First-principles data

Task: estimate the r2SCAN+rVV10 result for BiAsN (space group C2/m).
Answer: V<sub>zz</sub>(Bi) -24.3 ×10²¹ V/m², EFG asymmetry parameter η at the Bi site 0.12, Bi NQCC (absolute value) 248 MHz, highest-frequency Bi NQR line 41.2 MHz, V<sub>zz</sub>(As) -1.14 ×10²¹ V/m² and EFG asymmetry parameter η at the As site 0.74

Q: What does r2SCAN+rVV10 give for the scandium telluride Sc<sub>2</sub>Te<sub>3</sub> (space group #43)?
A: The V<sub>zz</sub>(Sc) is 1.52 ×10²¹ V/m², the EFG asymmetry parameter η at the Sc site is 0.57, the Sc NQCC (absolute value) is 8.10 MHz and the highest-frequency Sc NQR line is 1.68 MHz.

Q: What does r2SCAN+rVV10 give for Sc5BiSb4 (space group Immm)?
A: The V<sub>zz</sub>(Bi) is -3.45 ×10²¹ V/m², the EFG asymmetry parameter η at the Bi site is 0.20, the Bi NQCC (absolute value) is 35.2 MHz and the highest-frequency Bi NQR line is 5.85 MHz.

Q: What does r2SCAN+rVV10 give for CaPbZnCl6 (space group P-31c)?
A: The V<sub>zz</sub>(Zn) is -0.179 ×10²¹ V/m², the EFG asymmetry parameter η at the Zn site is 0.00, the Zn NQCC (absolute value) is 0.527 MHz, the highest-frequency Zn NQR line is 0.158 MHz, the V<sub>zz</sub>(Cl) is 8.40 ×10²¹ V/m² and the EFG asymmetry parameter η at the Cl site is 0.83.

Q: What does r2SCAN give for the yttrium gallium telluride Y<sub>10</sub>Ga<sub>3</sub>Te<sub>3</sub> (space group #189)?
A: The V<sub>zz</sub>(Ga) is 5.12 ×10²¹ V/m², the EFG asymmetry parameter η at the Ga site is 0.20, the Ga NQCC (absolute value) is 21.2 MHz, the highest-frequency Ga NQR line is 10.7 MHz, the V<sub>zz</sub>(Te) is -4.51 ×10²¹ V/m² and the EFG asymmetry parameter η at the Te site is 0.84.

Q: What does r2SCAN give for the sodium manganese scandium selenide Na<sub>3</sub>MnSc<sub>3</sub>Se<sub>8</sub> (space group #166)?
A: The V<sub>zz</sub>(Na) is -0.38 ×10²¹ V/m², the EFG asymmetry parameter η at the Na site is 0.33, the Na NQCC (absolute value) is 0.950 MHz, the highest-frequency Na NQR line is 0.483 MHz, the V<sub>zz</sub>(Mn) is -0.57 ×10²¹ V/m² and the EFG asymmetry parameter η at the Mn site is 0.02.

Task: estimate the r2SCAN+U+rVV10 result for the thallium manganese bromide TlMnBr<sub>3</sub> (space group #62).
Answer: V<sub>zz</sub>(Tl) -3.87 ×10²¹ V/m², EFG asymmetry parameter η at the Tl site 0.05, V<sub>zz</sub>(Mn) -1.34 ×10²¹ V/m², EFG asymmetry parameter η at the Mn site 0.92, Mn NQCC (absolute value) 10.7 MHz and highest-frequency Mn NQR line 2.87 MHz

Q: What does r2SCAN give for La<sub>3</sub>Ge<sub>4</sub>Si<sub>2</sub> (space group #12)?
A: The V<sub>zz</sub>(Si) is -3.35 ×10²¹ V/m² and the EFG asymmetry parameter η at the Si site is 0.31.

Q: What does r2SCAN+rVV10 give for the cesium lead copper bromide Cs<sub>2</sub>PbCu<sub>2</sub>Br<sub>6</sub> (space group #12)?
A: The V<sub>zz</sub>(Cs) is 1.19 ×10²¹ V/m², the EFG asymmetry parameter η at the Cs site is 0.42, the Cs NQCC (absolute value) is 0.098 MHz, the highest-frequency Cs NQR line is 0.021 MHz, the V<sub>zz</sub>(Pb) is -5.38 ×10²¹ V/m² and the EFG asymmetry parameter η at the Pb site is 0.66.

Task: estimate the r2SCAN+U+rVV10 result for the sodium thallium cobalt chloride NaTlCo<sub>2</sub>Cl<sub>6</sub> (space group #15).
Answer: V<sub>zz</sub>(Co) -1.80 ×10²¹ V/m², EFG asymmetry parameter η at the Co site 0.48, Co NQCC (absolute value) 18.3 MHz and highest-frequency Co NQR line 3.83 MHz

Task: estimate the r2SCAN result for K4U3TiN8 (space group C2).
Answer: V<sub>zz</sub>(Ti) -5.52 ×10²¹ V/m², EFG asymmetry parameter η at the Ti site 0.63, Ti NQCC (absolute value) 33.0 MHz and highest-frequency Ti NQR line 6.77 MHz

Task: estimate the r2SCAN result for C15 CaPt<sub>2</sub>.
Answer: V<sub>zz</sub>(Ca) 0.00 ×10²¹ V/m²

Q: What does r2SCAN give for WCoRuIr intermetallic (space group #47)?
A: The V<sub>zz</sub>(Ru) is 4.17 ×10²¹ V/m², the Ru NQCC (absolute value) is 46.3 MHz and the highest-frequency Ru NQR line is 13.9 MHz.

Q: What does r2SCAN give for Li₄Sc₃USe₈ (space group R-3m)?
A: The V<sub>zz</sub>(Sc) is 0.44 ×10²¹ V/m², the EFG asymmetry parameter η at the Sc site is 0.97, the Sc NQCC (absolute value) is 2.34 MHz and the highest-frequency Sc NQR line is 0.451 MHz.

Q: What does r2SCAN give for EuAl4 (space group I4/mmm)?
A: The V<sub>zz</sub>(Eu) is 3.77 ×10²¹ V/m², the EFG asymmetry parameter η at the Eu site is 0.00, the Eu NQCC (absolute value) is 82.3 MHz and the highest-frequency Eu NQR line is 24.7 MHz.

Q: What does r2SCAN give for YRhAgAu intermetallic (space group #47)?
A: The V<sub>zz</sub>(Y) is -2.60 ×10²¹ V/m², the EFG asymmetry parameter η at the Y site is 0.10, the V<sub>zz</sub>(Rh) is -7.76 ×10²¹ V/m², the EFG asymmetry parameter η at the Rh site is 0.21, the V<sub>zz</sub>(Ag) is -6.56 ×10²¹ V/m² and the EFG asymmetry parameter η at the Ag site is 0.28.